DFT results

r²SCAN predicts that HgAl2O(BO3)2 (R32, no. 155) has a shear modulus of 33 GPa and a tensile modulus of 91 GPa.

r²SCAN+rVV10 predicts that ScTeS (Cmcm, no. 63) has a shear modulus of 25.8 GPa, a tensile modulus of 66.5 GPa, a Poisson coefficient of 0.29, a D_calc of 4.54 g/cm3, a B of 51.2 GPa and a universal anisotropy index A^U of 1.2.

r²SCAN+rVV10 predicts that Ba8Pt3Ag (R-3m, no. 166) has a shear modulus of 6.3 GPa, a tensile modulus of 16.5 GPa, a Poisson coefficient of 0.31, a D_calc of 5.48 g/cm3, a B of 13.0 GPa and a universal anisotropy index A^U of 1.2.

r²SCAN gives Cu2SnF8 (C2/m, no. 12) a shear modulus of 21.9 GPa, a tensile modulus of 58.6 GPa, a Poisson coefficient of 0.33, a D_calc of 4.83 g/cm3, a B of 53.4 GPa and a universal anisotropy index A^U of 2.6.

r²SCAN predicts that BaPd2Zn2 (Fddd) has a shear modulus of 10 GPa and a tensile modulus of 28 GPa.

r²SCAN predicts that La3RuIn (P63/mmc, no. 194) has a shear modulus of 25.7 GPa, a tensile modulus of 64.2 GPa, a Poisson coefficient of 0.25, a D_calc of 6.98 g/cm3, a B of 42.6 GPa and a universal anisotropy index A^U of 0.06.

r²SCAN+rVV10 gives Ga4GeSiAs4 (Imm2, no. 44) a shear modulus of 50 GPa and a tensile modulus of 124 GPa.

r²SCAN predicts that ErGa (Cmcm, no. 63) has a shear modulus of 50.9 GPa, a tensile modulus of 125 GPa, a Poisson coefficient of 0.23, a D_calc of 8.59 g/cm3, a B of 76.5 GPa and a universal anisotropy index A^U of 0.37.

r²SCAN+rVV10 predicts that Mn2HfTe4 (C2/m) has a shear modulus of 25.8 GPa, a tensile modulus of 65.3 GPa, a Poisson coefficient of 0.27, a D_calc of 7.06 g/cm3, a B of 46.4 GPa and a universal anisotropy index A^U of 0.26.

r²SCAN predicts that Y2Sc4Sn3O2 (I4/mmm) has a shear modulus of 55.1 GPa, a tensile modulus of 137 GPa, a Poisson coefficient of 0.24, a D_calc of 5.33 g/cm3, a B of 87.5 GPa and a universal anisotropy index A^U of 0.33.

r²SCAN+rVV10 predicts that Ag4Sn2Te5 (R-3m, no. 166) has a shear modulus of 8.6 GPa, a tensile modulus of 24.4 GPa, a Poisson coefficient of 0.42, a D_calc of 6.78 g/cm3, a B of 49.0 GPa and a universal anisotropy index A^U of 1.1.

r²SCAN predicts that ordered NiSb0.5As0.5 (P-6m2, no. 187) has a shear modulus of 50 GPa and a tensile modulus of 134 GPa.

r²SCAN gives TiVAl2 (I4/mmm, no. 139) a shear modulus of 65.8 GPa, a tensile modulus of 166 GPa, a Poisson coefficient of 0.26, a D_calc of 4.15 g/cm3, a B of 115 GPa and a universal anisotropy index A^U of 4.6.

r²SCAN gives Nd10S19 (P42/n, no. 86) a shear modulus of 44.9 GPa, a tensile modulus of 114 GPa, a Poisson coefficient of 0.27, a D_calc of 5.22 g/cm3, a B of 82.2 GPa and a universal anisotropy index A^U of 0.13.

r²SCAN gives Ti5NbC5 (C2/m) a shear modulus of 167 GPa, a tensile modulus of 406 GPa, a Poisson coefficient of 0.21, a D_calc of 5.25 g/cm3, a B of 235 GPa and a universal anisotropy index A^U of 0.05.

r²SCAN gives TaNbMoRh (P4mm, no. 99) a shear modulus of 81.1 GPa, a tensile modulus of 218 GPa, a Poisson coefficient of 0.35, a D_calc of 12 g/cm3, a B of 237 GPa and a universal anisotropy index A^U of 0.11.

r²SCAN gives LaRu2IrB2 (Cmmm) a shear modulus of 119 GPa, a tensile modulus of 304 GPa, a Poisson coefficient of 0.28, a D_calc of 11.3 g/cm3, a B of 232 GPa and a universal anisotropy index A^U of 0.12.

r²SCAN gives CoNi5Sn2 (Amm2, no. 38) a shear modulus of 70 GPa and a tensile modulus of 186 GPa.

r²SCAN predicts that LaAg(SO4)2 (P-3m1, no. 164) has a shear modulus of 10.8 GPa, a tensile modulus of 30.8 GPa, a Poisson coefficient of 0.42, a D_calc of 4.04 g/cm3, a B of 63.2 GPa and a universal anisotropy index A^U of 2.9.

r²SCAN gives TiCo6Ge6 (P6/mmm) a shear modulus of 113 GPa and a tensile modulus of 283 GPa.

r²SCAN gives Fe3AlC (R-3m, no. 166) a shear modulus of 82 GPa.

r²SCAN predicts that La3Fe7Ga2 (R-3m, no. 166) has a shear modulus of 39.1 GPa, a tensile modulus of 101 GPa, a Poisson coefficient of 0.30, a D_calc of 7.50 g/cm3, a B of 82.8 GPa and a universal anisotropy index A^U of 0.55.

r²SCAN predicts that ordered Ta0.5Nb0.5C (R-3m, no. 166) has a shear modulus of 224 GPa and a tensile modulus of 546 GPa.

r²SCAN gives Ni4CuSi (C2/m, no. 12) a shear modulus of 67.6 GPa, a tensile modulus of 183 GPa, a Poisson coefficient of 0.36, a D_calc of 8.49 g/cm3, a B of 211 GPa and a universal anisotropy index A^U of 4.2.

r²SCAN+rVV10 gives CsSn9Se18 (P-3m1, no. 164) a shear modulus of 7 GPa and a tensile modulus of 19 GPa.

r²SCAN+rVV10 predicts that Sc4C2F3 (P-3m1, no. 164) has a shear modulus of 45.3 GPa, a tensile modulus of 113 GPa, a Poisson coefficient of 0.25, a D_calc of 3.74 g/cm3, a B of 60.7 GPa and a universal anisotropy index A^U of 4.2.

r²SCAN gives Mg2TiAlB8 (Pmmm, no. 47) a shear modulus of 157 GPa and a tensile modulus of 368 GPa.

r²SCAN predicts that ScHfAl (P63/mmc, no. 194) has a shear modulus of 56 GPa and a tensile modulus of 140 GPa.

r²SCAN predicts that YSc2InN (P4/mmm, no. 123) has a shear modulus of 79.6 GPa, a tensile modulus of 190 GPa, a Poisson coefficient of 0.20, a D_calc of 5.31 g/cm3, a B of 104 GPa and a universal anisotropy index A^U of 0.09.

r²SCAN gives TlBiO4 (P21/c, no. 14) a shear modulus of 39 GPa and a tensile modulus of 106 GPa.

r²SCAN+U gives SrMnSeO6 (P312, no. 149) a shear modulus of 58.9 GPa, a tensile modulus of 152 GPa, a Poisson coefficient of 0.29, a D_calc of 4.67 g/cm3, a B of 112 GPa and a universal anisotropy index A^U of 1.1.

r²SCAN gives ordered SrGa0.5Al0.5 (P21/m, no. 11) a shear modulus of 17.5 GPa, a tensile modulus of 44.1 GPa, a Poisson coefficient of 0.26, a D_calc of 3.47 g/cm3, a B of 30.1 GPa and a universal anisotropy index A^U of 1.4.